Calculated properties

[PET-OMat-S (machine-learned potential)] PbGe3Se2Te2 (space group #8): volume of the conventional unit cell (Z = 2) = 449.8 Å³
[MACE-MPA-0 (machine-learned potential)] NiTi2S4 (space group C2/m): volume of the conventional unit cell = 226.6 Å³, number of formula units Z = 2
[r2SCAN+D3(BJ)] Cd5OS4 (space group #119): volume of the conventional unit cell (Z = 2) = 456.1 Å³, volume per atom = 22.80 Å³
[r2SCAN] Cs3Ba2SbBr4 (space group #166): volume of the conventional unit cell (hexagonal axes, Z = 3) = 1387 Å³, volume per atom = 46.23 Å³
[r2SCAN+rVV10] CrBrI2 (space group #38) (remark: not the ground state): volume of the conventional unit cell (Z = 4) = 534.3 Å³, volume per atom = 33.39 Å³
[PET-OMAD-S+D3(BJ) (machine-learned potential)] Sn5S7Se3 (space group #8): volume of the conventional unit cell = 655.9 Å³, number of formula units Z = 2
[optB86b-vdW] SiC (space group P63/mmc): volume of the conventional unit cell (Z = 2) = 33.87 Å³, volume per atom = 8.468 Å³
[PBEsol] GaIn3AlN5 (space group R3m): volume of the conventional unit cell (hexagonal axes) = 408.7 Å³, number of atoms in the cell = 30
[r2SCAN] BaMnN3 (space group #63): volume of the conventional unit cell = 292.9 Å³, number of atoms in the cell = 20
[LDA] K2HgSiSe4 (space group #121): volume of the conventional unit cell = 401.5 Å³, number of atoms in the cell = 16
[LDA] GaN (space group #194): volume of the conventional unit cell = 59.98 Å³, number of atoms in the cell = 4
[r2SCAN] Zn2InO4 (space group #10): volume of the conventional unit cell (42 atoms) = 532.1 Å³